First-principles data

Li₂MgCrRe₂B₆P₁₂ (P31m), (112̄3)-oriented surface, NM calculation / r2SCAN (remark: may be polar) / surface energy per unit area: 1.7 J/m^2
Sc₄Se₃S (Cmmm), (110)-oriented surface, terminated by half a plane of Se over 2 Sc / r2SCAN / surface energy per unit area: 1.1 J/m^2
ZrRhP (Pnma), (210) surface / r2SCAN / surface energy per unit area: 1.7 J/m^2
MgZn2-type DyOs₂, (101̄1)-oriented surface, terminated by half a plane of Os over DyOs / r2SCAN / surface energy per unit area: 2.3 J/m^2
Ca₃Al₂O₆ (I4/mmm), (101)-oriented surface, 10.8 Å slab / SevenNet-0+D3(BJ) (machine-learned potential) / surface energy per unit area: 1.2 J/m^2
Pd3CuZn5 (I4mm), (110) surface / r2SCAN / surface energy per unit area: 1.2 J/m^2
MgBe₄Se₅ (I4̄), (130)-oriented surface / r2SCAN / surface energy per unit area: 0.6 J/m^2
NaLa2S3 (P-3m1), (0001) surface, another cut / r2SCAN / surface energy per unit area: 0.6 J/m^2